First-principles data

crystal; symmetry; case; method; remark; result
sulvanite-type Cu3VTe4(111) slab; P-43m; -; r2SCAN+rVV10; may be polar; specific surface energy 0.69 J/m2
Cd2SnZn2Te5; Cm; ordered, space group Cm, 53% unlike pairs; PBEsol; -; volume 32.4 Å3/atom
CaSnF6(01-12) on top of K3Bi(0001); -; -; r2SCAN+rVV10 with HSE06 band edges; -; "band offset VBM(CaSnF6) − VBM(K3Bi) -7.62 eV; band offset CBM(CaSnF6) − CBM(K3Bi) 0.176 eV"
Mo6BGe2; P-31m; -; HISS; -; "N(E) within ~0.4 eV of E_F 0.426 states/eV per atom; largest normal-mode wavenumber at the simulation cell's Brillouin-zone center 661.0 cm-1"
1L-MoTeS/1L-PtTeSe; -; -; r2SCAN+rVV10 with HSE06 band edges; this method failed a lab check: barrier for holes; band offset VBM(PtTeSe) − VBM(MoTeS) 0.537 eV
ZrSn2Ga; I4/mmm; -; PBEsol; -; lowest ω_opt(Γ) (< 0 if imaginary) 80.79 cm-1
CSe2; P42/mnm; -; LDA; doubtful; directionally averaged hole effective mass (harmonic mean) 1.002 mₑ
Mn3Pd4Ga; I4/mmm; -; r2SCAN; -; "interband ε_2 at 3 eV 15; interband ε_2 at 5 eV 6.5"
Sc8P4S3; C2/m; -; r2SCAN; -; "optical reflectivity R at 450 nm 31 %; optical reflectivity R at 550 nm 29 %; optical reflectivity R at 633 nm 24 %; optical reflectivity R at 650 nm 25 %"
Na(C2H5O2N)(NO3); Cc; holes; r2SCAN with spin–orbit coupling; -; "thermoelectric power (TEP) at 900 K with doping of 1e+18 per cubic centimetre 761 μV/K; thermoelectric power (TEP) at 900 K with doping of 1e+19 per cubic centimetre 563 μV/K; thermoelectric power (TEP) at 900 K with doping of 1e+20 per cubic centimetre 364 μV/K; thermoelectric power (TEP) at 900 K with doping of 1e+21 per cubic centimetre 163 μV/K"
Ti4GaSiC2; P-6m2; -; r2SCAN; -; "EFG V_zz (Ga) -15.4 ×10²¹ V/m²; quadrupole asymmetry parameter for gallium 0.00; absolute value of the nuclear quadrupole coupling constant of gallium 63.8 MHz; Ga NQR frequency ν_NQR (highest line) 31.9 MHz; EFG V_zz (Si) -8.76 ×10²¹ V/m²; quadrupole asymmetry parameter for silicon 0.00"
CdC7H2O6·3H2O; P1; -; r2SCAN; signs depend on the cell's orientation; "piezoelectric coefficient e11 0.31 C/m2; piezoelectric coefficient e12 0.06 C/m2; piezoelectric coefficient e13 0.09 C/m2; piezoelectric coefficient e14 0.02 C/m2; piezoelectric coefficient e15 0.11 C/m2; piezoelectric coefficient e16 -0.01 C/m2"
C6H6CdN10O2S; P-1; -; r2SCAN+rVV10; -; "C11 26.1 GPa; C12 9.7 GPa; C13 16.0 GPa; C22 24.9 GPa; C23 11.2 GPa; C33 29.3 GPa"
amorphous Ge68Si17Al15 oxide; -; -; r2SCAN+rVV10; a learned potential made the glass; "mass per unit volume 3.252 g/cm3; tensile modulus 49.299 GPa; mean cation coordination number 4.020; mean bond distance 1.728 Å; ΔE_f -2.092 eV/atom"
Sc3ZrO6; P21/m; -; r2SCAN; -; "ε′(633 nm) 2.6; ε″(633 nm) 4.2"
IrGaSi6; R-3m; -; r2SCAN; -; "crystal density 4.81 g/cm3; decomposition energy ΔE_d (compound minus competing phases) 77 meV per atom; E_coh per atom 4.89 eV/atom; DOS(E_F) 0.16 per eV per atom"